{"formula": "Cs1 Np1 O8 P2", "sg": "P-3", "case": "calculated at 300 K", "xc": "DFT-r2SCAN", "lattice thermal conductivity κl in the c direction [W/(m·K)]": 0.60}
{"formula": "amorphous HfAl2O5", "case": "I on O's site, mean over sites", "xc": "DFT-HSE06", "remark": "this method missed its lab check; a learned potential made the glass; only 3 of 6 sites gave a value", "E_vert(0→+1) referenced to the valence band maximum [eV]": 3.11, "0 → +1 charge transition level below the conduction band bottom, atoms fixed in the relaxed structure of charge state 0 [eV]": 2.68}
{"formula": "Sc-Zr-Pt compound ScZr2Pt", "sg": "Immm", "xc": "DFT-r2SCAN", "EFG tensor eigenvalue Vzz for Sc [×10²¹ V/m²]": 0.92, "Sc-site field-gradient asymmetry parameter": 0.82, "size of the Sc NMR quadrupolar coupling CQ [MHz]": 4.92, "max. NQR freq. (Sc) [MHz]": 0.979, "EFG tensor eigenvalue Vzz for Zr [×10²¹ V/m²]": 9.43, "Zr-site field-gradient asymmetry parameter": 0.39}
{"formula": "AlGa3N4(010) [wurtzite (11-20)] with a Si(111) overlayer", "xc": "r2SCAN+rVV10 with HSE06 band edges", "VBO (Si − AlGa3N4) [eV]": 2.19, "CBO (Si − AlGa3N4) [eV]": -0.42}
{"formula": "BaGa4O7 (barium gallium oxide)", "sg": "P6_3/m", "xc": "DFT-r2SCAN", "nearest-neighbour Ga–O distance [Å]": 1.85, "nearest-neighbour Ba–O distance [Å]": 2.83}
{"formula": "BiScWO6 (bismuth scandium tungsten oxide)", "sg": "P-31c", "xc": "r2SCAN shifted to the HSE06 gap", "refractive index at 589 nm (E ⊥ c)": 2.48, "real part of the refractive index for E ∥ c at 589 nm": 2.47}
{"formula": "λ-LaBO3", "xc": "DFT-r2SCAN", "average second-order on-site IFC of La atoms [N/m]": 181, "average second-order on-site IFC of B atoms [N/m]": 635, "average second-order on-site IFC of O atoms [N/m]": 299}
{"formula": "La-Pt-Cu-Al compound La2Pt4CuAl3", "sg": "P-4m2", "xc": "DFT-r2SCAN", "interband imaginary permittivity ε″ at 3 eV": 8.7, "interband imaginary permittivity ε″ at 5 eV": 7.6}